Calculated properties

Q: What does r2SCAN give for α-NaSbS₂?
A: The mean electron effective mass is 0.46 m_e.

Q: What does PBE give for KSe₃Br in R3m, rhombohedral (remark: doubtful)?
A: The mean electron effective mass is 2.07 m_e.

Q: What does PBE give for anatase TiO2 in I41/amd (at 5 GPa)?
A: The mean electron effective mass is 0.58 m_e.
As measured, TiO2 (anatase, I41/amd) at ambient pressure has an electron mass of 1 m_e (smallest effective mass, slightly oxygen-deficient).

Q: What does r2SCAN give for Li₃AuTe₂ in Ibam, orthorhombic?
A: The mean electron effective mass is 0.44 m_e.

Task: estimate the AM05 result for ordered Ga₀.₂₅Al₀.₇₅N in I4̄2m, tetragonal (biaxially strained by -1.5% in the (100) plane) (remark: doubtful).
Answer: mean electron effective mass 0.38 m_e

Task: estimate the r2SCAN+D4 result for AgBiS2 in R-3m.
Answer: mean electron effective mass 0.28 m_e

Q: What does PBEsol give for ordered Ga₀.₅Al₀.₅P in P4̄m2, tetragonal (biaxially strained by -1% in the (001) plane)?
A: The mean electron effective mass is 0.42 m_e.

Task: estimate the AM05 result for BaMg₂Sb₂ in P3̄m1, trigonal (at 1.5 GPa).
Answer: mean electron effective mass 0.32 m_e

Task: estimate the r2SCAN result for sphalerite (ZnS) (biaxially strained by +3% in the (001) plane).
Answer: mean electron effective mass 0.19 m_e
Experimentally, unstrained ZnS (cubic, F-43m) has an electron mass of 0.34 m_e.

Q: What does PBE give for ordered In₀.₅Al₀.₅P in P3m1, trigonal (under biaxial strain of -4.5% in the (0001) plane, other dimensions fixed)?
A: The mean electron effective mass is 0.35 m_e.

Q: What does r2SCAN give for CdGa₂I₂Br₆ in P3̄, trigonal?
A: The mean electron effective mass is 0.63 m_e.

Task: estimate the PBE+D3(BJ) result for 3C-SiC (biaxially strained by +1% in the (001) plane) (remark: doubtful: the result may have an error that comes from the set-up or the analysis).
Answer: mean electron effective mass 0.29 m_e
In experiments on unstrained SiC (zincblende, F-43m), the electron mass is 0.31 m_e.

Q: What does r2SCAN give for GaBNP in P3m1?
A: The mean electron effective mass is 0.24 m_e.

Task: estimate the BLYP result for In₂O₃ in Pbcn, orthorhombic (+6.75% shear deformation between [010] and [100]).
Answer: mean electron effective mass 0.12 m_e
In experiments on unstrained In2O3 (cubic, Ia-3), the electron mass is 0.3 m_e.

Q: What does PBEsol give for rock-salt CaS in Fm-3m (+2% uniaxial strain along [001]) (remark: doubtful)?
A: The mean electron effective mass is 0.41 m_e.

Task: estimate the r2SCAN result for LiSbO3 in Pnna.
Answer: mean electron effective mass 0.44 m_e

Q: What does rSCAN give for half-Heusler TiNiGe in F4̄3m, cubic?
A: The mean electron effective mass is 0.93 m_e.

Task: estimate the PBE result for MgAl₂O₄ spinel in Fd3̄m, cubic.
Answer: mean electron effective mass 0.37 m_e

Task: estimate the PBE result for ordered AlAs₀.₅Sb₀.₅ in P3m1, trigonal (uniaxial [0001] strain of +2%, laterally clamped) (remark: doubtful: the gap is so narrow that the bands may be inverted).
Answer: mean electron effective mass 0.07 m_e